Simulation summary

r²SCAN+rVV10 with HSE06 band edges predicts that a film of tetragonal ZnCN2(110) on hexagonal WS2(0001) has a valence offset (film less substrate) of -1.81 eV and a conduction offset (film less substrate) of 1.61 eV.

r²SCAN+rVV10 with HSE06 band edges gives a film of hexagonal GaN(10-10) on tetragonal SnO2(110) a valence offset (film less substrate) of 1.62 eV and a conduction offset (film less substrate) of 1.97 eV.